Q: What does r2SCAN+rVV10 give for monoclinic MoO2(010) grown on Ca3VN3(010)?
A: The shortest distance across the interface is 2.29 Å and the interface dipole potential is 2.32 eV.

Q: What does r2SCAN+rVV10 give for SrBi2Ta2O9(100) grown on MgAl2O4(100)?
A: The shortest distance across the interface is 1.92 Å.

Q: What does r2SCAN+rVV10 give for Ni3Sn4(001) grown on ZrS3(001)?
A: The shortest distance across the interface is 2.23 Å and the interface dipole potential is -0.55 eV.

Task: estimate the r2SCAN+rVV10 result for NiSi2(110) grown on BaNb2O6(010).
Answer: shortest distance across the interface 1.70 Å and interface dipole potential 0.893 eV